DFT results

KLaO2 (R-3m, rhombohedral) was studied in r2SCAN (remark: without LO-TO splitting), where its highest Γ-point phonon frequency equals 419 1/cm.